Calculated properties

r²SCAN-L predicts that rhombohedral GaAl₂B₂Sb₅ (space group R3m) has a cell volume V (hexagonal axes, Z = 6) of 1484 Å³. PET-MAD-S 1.6+D3(BJ) (machine-learned potential) predicts that tetragonal MgCdAt₄ (space group I4₁/a) has a cell volume (24 atoms) of 1019 Å³. PBE+U predicts that gamma-silver tungstate (space group Fd3̄m) has a unit cell volume (Z = 8) of 856.8 Å³. r²SCAN gives orthorhombic Mg₆In₅Sn (space group Immm) a unit cell volume (24 atoms) of 547.7 Å³. r²SCAN gives triclinic Ca₅Zr₃Ge₆SiTeO₂₈ (space group P1) a volume of the conventional unit cell (Z = 1) of 475.6 Å³. r²SCAN predicts that tetragonal HfTaC₂ (space group P4/nmm) has a unit cell volume (Z = 2) of 93.92 Å³. TPSS predicts that tetragonal Sn₂PbSi₅ (space group P4̄2m) has a unit-cell volume (Z = 1) of 210.3 Å³ and a volume per atom of 26.29 Å³. r²SCAN predicts that tetragonal Rh₂PtAl (space group P4/mmm) has a unit cell volume of 56.08 Å³, a number of atoms in the cell of 4 and a volume per atom of 14.02 Å³. r²SCAN predicts that hexagonal Sc₃Zr₃FeTe₂ (space group P6̄2m) has a conventional cell volume of 191.4 Å³, a number of formula units Z of 1 and a volume per atom of 21.27 Å³. SOGGA predicts that orthorhombic AuGe₂SiP₄ (space group Fmm2) (remark: doubtful: it relaxed to a cell whose proportions differ from the given one's by over 8%) has a volume of the unit cell of 625.1 Å³, a number of formula units Z of 4 and a volume per atom of 19.53 Å³. GGA-PBEsol predicts that inverse perovskite Ti₃InC has a unit cell volume (5 atoms) of 73.99 Å³ and a volume per atom of 14.80 Å³. r²SCAN+U gives orthorhombic Cr₃F₇ (space group Cmcm) a cell volume (Z = 4) of 530.8 Å³. r²SCAN+D4 gives trigonal Al₄TeSSe₂ (space group P3m1) a cell volume V of 206.6 Å³, a number of formula units Z of 1 and a volume per atom of 25.83 Å³. PET-OMat-S (machine-learned potential) gives orthorhombic RuMnO₄ (space group Cmmm) a cell volume (Z = 2) of 127.3 Å³. HSE gives hexagonal TaAlB₄ (space group P6/mmm) a volume of the unit cell of 52.61 Å³ and a number of formula units Z of 1. r²SCAN gives garnet-type Na₃Sc₂V₃O₁₂ a volume of the conventional unit cell of 1987 Å³ and a number of formula units Z of 8. DFT-LDA gives Ca2PbI6 (space group P-31m) a volume of the unit cell of 337.8 Å³ and a number of formula units Z of 1. GGA-PBEsol predicts that NiWS4 (space group P2/c) has a conventional cell volume (Z = 2) of 189.6 Å³. r²SCAN predicts that orthorhombic Ti₃Zn₂Al₂ (space group Cmmm) has a unit-cell volume (14 atoms) of 217.6 Å³. rev-vdW-DF2 gives cubic tin(IV) bromide (SnBr₄) (space group P4̄3m) a conventional cell volume (5 atoms) of 179.8 Å³ and a volume per atom of 35.95 Å³. r²SCAN+D3(BJ) gives CdI2-type platinum dioxide a cell volume of 34.50 Å³ and a number of atoms in the cell of 3. GGA-PBEsol predicts that monoclinic GeSi₅ (space group Cm) has a volume of the unit cell (24 atoms) of 526.5 Å³ and a volume per atom of 21.94 Å³. MACE-MPA-0 (machine-learned potential) predicts that trigonal AlB₂P₂N (space group P3m1) (remark: doubtful: it relaxed to a cell whose proportions differ from the given one's by over 8%) has a conventional cell volume (Z = 1) of 66.01 Å³. r²SCAN gives orthorhombic VAl (space group Cmcm) a cell volume (8 atoms) of 113.6 Å³. DFT-LDA predicts that Sn3S2Te4 (space group P3m1) has a unit cell volume of 237.4 Å³ and a number of formula units Z of 1. PET-OMat-S (machine-learned potential) gives monoclinic Sr₂SnSi₂ (space group P2/m) a cell volume V (Z = 1) of 136.1 Å³. GGA-PBEsol gives monoclinic ScInAl₂N₄ (space group P2/m) a conventional cell volume (8 atoms) of 80.67 Å³. SevenNet-0 (machine-learned potential) gives trigonal MoIr (space group P3̄m1) a unit-cell volume (Z = 2) of 61.00 Å³. MACE-MPA-0 (machine-learned potential) gives cubic SiSn (space group Fm3̄m) a conventional cell volume of 177.7 Å³ and a number of formula units Z of 4. r²SCAN predicts that orthorhombic Mg₂Pd₃Ag (space group Cmmm) has a conventional cell volume (Z = 2) of 189.1 Å³ and a volume per atom of 15.76 Å³. GGA-PBEsol predicts that hexagonal platinum(II) sulfide (PtS) (space group P6₃mc) has a cell volume of 72.05 Å³ and a number of formula units Z of 2. GGA-PBEsol gives tetragonal CdMgO₂ (space group P4̄m2) a volume of the unit cell of 55.45 Å³ and a number of formula units Z of 1.